According to hybrid DFT (HSE06), MoO4Ta (space group Cmmm, #65) has a calculated lowest direct bandgap of 1.57 eV.
At the DFT (PBEsol) level, V3Al (space group Pm-3n) (+1.5% uniaxial strain along [110]) shows a total magnetic moment per atom of 0.0 μ_B/atom.
According to r2SCAN+rVV10, C7H6BFO3 (space group P-1) has a ΔHf of -0.6 eV per atom.
When Hf0.5Ti0.5O2 (orthorhombic, Pbcn) is measured, the optical gap is 3.42 eV (film, as deposited, indirect allowed transition, XPS Hf:Ti 0.48:0.52, optical absorption). At the TPSS level, ordered Hf0.5Ti0.5O2 (space group Pmn21, #31) shows a calculated band gap Eg of 2.6 eV.